Calculated properties

1. Ir3Si4(100) deposited on BaB2Se6(001): r²SCAN+rVV10 shortest film–substrate distance 2.27 Å, interface dipole (ID) 0.27 eV
2. NiSb(10-11) deposited on SiC2N4(110): r²SCAN+rVV10 shortest film–substrate distance 1.90 Å, interface dipole (ID) -1.13 eV
3. TaB2(10-12) deposited on CdSnP2(101): r²SCAN+rVV10 shortest film–substrate distance 1.97 Å, interface dipole (ID) -0.19 eV
4. ScAs(100) deposited on tetragonal BaTiO3(100): r²SCAN+rVV10 shortest film–substrate distance 2.34 Å, interface dipole (ID) -0.06 eV
5. Pm-3n Mo3Si(100) on I4/mmm Ca4Bi2O(001): r²SCAN+rVV10 shortest film–substrate distance 2.81 Å, interface dipole (ID) 0.06 eV
6. BaO(100) deposited on Cu3TaSe4(100): r²SCAN+rVV10 shortest film–substrate distance 1.84 Å
7. FeRh(100) deposited on Te(10-10): r²SCAN+rVV10 shortest film–substrate distance 2.59 Å, interface dipole (ID) -0.273 eV
8. Pr(0001) deposited on AlF3(10-11): r²SCAN+rVV10 shortest film–substrate distance 2.40 Å, interface dipole (ID) -2.32 eV
9. P-6m2 WC(10-10) on I4/mcm SrS2(112): r²SCAN+rVV10 shortest film–substrate distance 1.78 Å, interface dipole (ID) 2.35 eV
10. Ta(110) deposited on ZnGa2O4(110): r²SCAN+rVV10 shortest film–substrate distance 2.10 Å, interface dipole (ID) 0.396 eV
11. Mo5Si3(110) deposited on cubic HfO2(110): r²SCAN+rVV10 shortest film–substrate distance 2.08 Å, interface dipole (ID) 1.44 eV
12. C2/m TaAs2(100) on I-42d ZnGeP2(110): r²SCAN+rVV10 shortest film–substrate distance 2.39 Å, interface dipole (ID) 0.244 eV